A Co interstitial (Co_{i}) in 2H-moly disulfide (in the growth that favours it most) was studied in r2SCAN+rVV10 with HSE06 band edges, where its defect formation enthalpy with the Fermi energy at midgap equals 1.16 eV. Within r2SCAN with HSE06 band edges, a native Ca interstitial (Ca_{i}) in scheelite-type calcium molybdenum oxide (in the growth that favours it most) (remark: further charges may be stable) is found to have a defect formation enthalpy with the Fermi energy at midgap of 1.27 eV. Within r2SCAN+rVV10 with HSE06 band edges, an O monovacancy (V_{O}) in CsAgO [I4/mmm] (in the growth that favours it most) (remark: further charges may be stable) is found to have a defect formation enthalpy with the Fermi energy at midgap of 1.57 eV. Within r2SCAN+rVV10 with HSE06 band edges, Al incorporated on the Mg sublattice (Al_{Mg}) in BaCaMgSbP [Cmc21] (in the growth that favours it most) is found to have a defect formation enthalpy with the Fermi energy at midgap of 0.25 eV. A H interstitial (H_{i}) in Zr2N2Se [P63/mmc] (in the growth that favours it most) was studied in r2SCAN with HSE06 band edges (remark: further charges may be stable), where its defect formation enthalpy with the Fermi energy at midgap equals 1.06 eV. La incorporated on the Sr sublattice (La_{Sr}) in ordered Ba0.8Sr0.2O [I4/m] (in the growth that favours it most) was studied in r2SCAN with HSE06 band edges, where its defect formation enthalpy with the Fermi energy at midgap equals -1.81 eV. Al incorporated on the Ga sublattice (Al_{Ga}) in monoclinic gallium sesquioxide (site 4i at 0.09 0 0.29, in the growth that favours it most) was studied in r2SCAN with HSE06 band edges, where its defect formation enthalpy with the Fermi energy at midgap equals 0.01 eV. Cl incorporated on the F sublattice (Cl_{F}) in tritin octafluoride [P21/c] (site 4e at 0.31 0.04 0.14, in the growth that favours it most) was studied in r2SCAN+rVV10 with HSE06 band edges (remark: further charges may be stable), where its defect formation enthalpy with the Fermi energy at midgap equals 0.50 eV.